Simulation summary

When trigonal La2NiPb2Zn (No. 156) is calculated with r2SCAN meta-GGA, the volume of the unit cell (Z = 1) is 153.6 Å³ and the volume per atom is 25.60 Å³.
When tetragonal F6K2NiZn (No. 123) is calculated with r²SCAN+U, the volume of the unit cell is 130.8 Å³, the number of formula units Z is 1 and the volume per atom is 13.08 Å³.
We ran r²SCAN+rVV10 on monoclinic LiVP4O12·6H2O (No. 15) and found that its volume of the unit cell (144 atoms) is 1348 Å³.
We ran DFT (PBE) on CsAsF6 (R-3m) and found that its volume of the unit cell (hexagonal axes) is 461.5 Å³, its number of atoms in the cell is 24 and its volume per atom is 19.23 Å³.
When orthorhombic PdY (No. 63) is calculated with r2SCAN meta-GGA, the volume of the unit cell is 178.4 Å³, the number of atoms in the cell is 8 and the volume per atom is 22.30 Å³.
When Ba2BiVN4 (P4mm) is calculated with MACE-MPA-0 (machine-learned potential), the volume of the unit cell (8 atoms) is 144.9 Å³ and the volume per atom is 18.11 Å³.
We ran DFT (PBEsol) on cubic perovskite CsCaCl3 (Pm-3m) and found that its volume of the unit cell is 153.1 Å³ and its number of formula units Z is 1.
When orthorhombic Al2NiSc (No. 63) is calculated with HISS, the volume of the unit cell (Z = 4) is 250.5 Å³.
When cubic Ba2BiInO6 (No. 225) is calculated with r2SCAN meta-GGA, the volume of the unit cell is 606.0 Å³ and the number of formula units Z is 4.
We ran DFT (PBE) on MoBe3 (R-3m) and found that its volume of the unit cell (hexagonal axes) is 118.2 Å³ and its number of atoms in the cell is 12.
When tetragonal arsenic(V) chloride (No. 129) is calculated with r²SCAN+rVV10, the volume of the unit cell is 347.4 Å³, the number of formula units Z is 2 and the volume per atom is 28.95 Å³.
We ran PBEsol+D3(BJ) on trigonal BaInP (No. 156) and found that its volume of the unit cell is 86.49 Å³, its number of atoms in the cell is 3 and its volume per atom is 28.83 Å³.
We ran r2SCAN meta-GGA on Cs2GeF2Cl4 (I4/mmm) and found that its volume of the unit cell is 512.0 Å³ and its number of formula units Z is 2.
When orthorhombic Bi2K4O5 (No. 38) is calculated with DFT (PBE), the volume of the unit cell (Z = 2) is 507.5 Å³.
When tetragonal ordered CdS0.5Se0.5 (No. 123) is calculated with rev-vdW-DF2, the volume of the unit cell (4 atoms) is 87.25 Å³ and the volume per atom is 21.81 Å³.
When tetragonal CrNi6Sn (No. 123) is calculated with MS0 (remark: doubtful), the volume of the unit cell is 93.29 Å³, the number of atoms in the cell is 8 and the volume per atom is 11.66 Å³.